Computed values

[r2SCAN meta-GGA] UIr2Si2 (P4/nmm): uranium 6d occupation number per atom = 2.8, band center ε_6d − E_F of occupied U states = -3.41 eV, uranium 5f occupation number per atom = 2.9, band center ε_5f − E_F of occupied U states = -0.71 eV, iridium 5d occupation number per atom = 8.0, band center ε_5d − E_F of occupied Ir states = -3.63 eV
[r²SCAN+rVV10] La8As3NSe4 (R-3m): lanthanum 5d occupation number per atom = 1.9, band center ε_5d − E_F of occupied La states = -2.85 eV, lanthanum 4f occupation number per atom = 0.2, band center ε_4f − E_F of occupied La states = -2.34 eV, arsenic 4s occupation number per atom = 1.4, band center ε_4s − E_F of occupied As states = -10.54 eV
[r2SCAN meta-GGA] Y5NiS4 (C2/m): yttrium 4d occupation number per atom = 2.1, nickel 3d occupation number per atom = 8.9, band center ε_3d − E_F of occupied Ni states = -2.01 eV, sulfur 3p occupation number per atom = 4.7, band center ε_3p − E_F of occupied S states = -5.11 eV
[r2SCAN meta-GGA] antiperovskite Mg3BiN: bismuth 6s occupation number per atom = 1.8, occupied Bi 6s band centre relative to the VBM = -11.05 eV, bismuth 6p occupation number per atom = 5.0, occupied Bi 6p band centre relative to the VBM = -2.45 eV, nitrogen 2p occupation number per atom = 5.0, occupied N 2p band centre relative to the VBM = -3.04 eV